{"formula": "orthorhombic In₂ScCl₅", "sg": "#62", "xc": "G₀W₀@r²SCAN", "G0W0 onset of fast impact ionisation for electrons [eV]": 7.78, "onset of fast hole impact ionization (II) in one-shot GW [eV]": 14.5, "G0W0 electron lifetime at 15 eV above the CBM [fs]": 0.81, "theoretical Eg (G0W0, as used in the ionization rates) [eV]": 5.15}